DFT results

r2SCAN meta-GGA predicts that CaHfWO6 in P-31c has a SOC-corrected cohesive energy of 6.71 eV/atom. r2SCAN meta-GGA predicts that LiO4PtRb3 in C2/c, No. 15 has a SOC-corrected cohesive energy of 3.63 eV/atom. r2SCAN+rVV10 gives Cl6IrZn in C2, No. 5 a SOC-corrected cohesive energy of 3.00 eV/atom. r2SCAN meta-GGA gives LiTaSiO5 in P21/c a SOC-corrected cohesive energy of 6.48 eV/atom. r2SCAN meta-GGA gives lithium tantalate in P213, No. 198 a SOC-corrected cohesive energy of 6.42 eV/atom. r2SCAN meta-GGA gives Ca4O19Ta6 in I23, No. 197 a SOC-corrected cohesive energy of 6.89 eV/atom. r2SCAN meta-GGA predicts that MgPtTiZn in F-43m, No. 216 has a SOC-corrected cohesive energy of 3.83 eV/atom.